DFT results

PbSb4Te7 (No. 164) by rVV10 -> unit cell volume (Z = 1) 412.3 Å³, volume per atom 34.36 Å³